DFT results

Task: estimate the r2SCAN result for neutral V_Zn in wurtzite zinc monosulfide (Zn-rich limit).
Answer: formation energy of the unrelaxed defect 4.72 eV

Task: estimate the r2SCAN result for neutral V_P in CuAu-ordered InGaP2 (P-4m2, No. 115) (P-rich limit).
Answer: formation energy of the unrelaxed defect 3.77 eV

Q: What does r2SCAN give for a neutral Co vacancy in C15 TaCo2 (Fd-3m) (Co-rich)?
A: The formation energy of the unrelaxed defect is 2.48 eV and the ΔM_tot is -1.3 Bohr magnetons.

Task: estimate the r2SCAN result for a neutral Sr vacancy in Sr3Ir4Sn13 (Pm-3n) (Sr-rich) (remark: Another defect let the crystal relax to a form that is 3 meV per atom lower, so the crystal may be unstable, though in a metal so small a gain may come from the sampling of k-points).
Answer: formation energy of the unrelaxed defect 3.41 eV and ΔM_tot 0.0 Bohr magnetons

Task: estimate the r2SCAN result for neutral V_S in Ag2MgSnS4 (P-42m, No. 111) (S-rich limit).
Answer: formation energy of the unrelaxed defect 2.77 eV and ΔM_tot 0.0 Bohr magnetons

Q: What does r2SCAN+rVV10 give for neutral V_Cd in CdZn3Se4 (P-4m2, No. 115) (Cd-rich limit)?
A: The formation energy of the unrelaxed defect is 3.74 eV.

Q: What does r2SCAN+rVV10 give for neutral V_Mo in Mo2Se3S (P3m1, No. 156) (1b site (1/3, 2/3, 0.49), Mo-rich conditions)?
A: The formation energy of the unrelaxed defect is 6.29 eV and the ΔM_tot is 4 Bohr magnetons.

Q: What does r2SCAN give for neutral V_Cr in orthorhombic dichromium boride (16g position, fractional coordinates 0.12, 0.12, 0.54, Cr-rich chemical potential)?
A: The formation energy of the unrelaxed defect is 3.16 eV and the ΔM_tot is 1.1 Bohr magnetons.

Q: What does r2SCAN+rVV10 give for a neutral Cs vacancy in Cs6GaSb3 (P21/m) (site 2e at 0.74 0.25 0.22, Cs-rich)?
A: The formation energy of the unrelaxed defect is 1.60 eV and the ΔM_tot is 0.9 Bohr magnetons.

Q: What does r2SCAN+rVV10 give for a neutral Sb vacancy in wurtzite InSb (P63mc) (Sb-rich)?
A: The formation energy of the unrelaxed defect is 3.13 eV.

Q: What does r2SCAN give for neutral V_Ge in D03 Fe3Ge (Ge-rich limit) (remark: ends as Fe on Ge's site beside a vacancy of Fe)?
A: The formation energy of the unrelaxed defect is 2.51 eV.

Task: estimate the r2SCAN result for neutral V_O in BiOSe (I4/mmm, No. 139) (O-rich limit).
Answer: formation energy of the unrelaxed defect 3.50 eV and ΔM_tot 0.0 Bohr magnetons

Task: estimate the r2SCAN result for a neutral Mg vacancy in Mg2TiIr5B2 (P4/mbm) (Mg-rich).
Answer: formation energy of the unrelaxed defect 3.52 eV

Q: What does r2SCAN give for neutral V_La in La3BiO6 (R-3, No. 148) (La-rich limit)?
A: The formation energy of the unrelaxed defect is 13.51 eV and the ΔM_tot is 1 Bohr magnetons.

Q: What does r2SCAN give for neutral V_La in La2HfIn9 (P4/mmm, No. 123) (La-rich limit)?
A: The formation energy of the unrelaxed defect is 3.46 eV.

Q: What does r2SCAN give for a neutral Fe vacancy in Fe5Al6 (Immm) (site 4i at 0 0 0.31, Fe-rich)?
A: The formation energy of the unrelaxed defect is 0.62 eV and the ΔM_tot is 2 Bohr magnetons.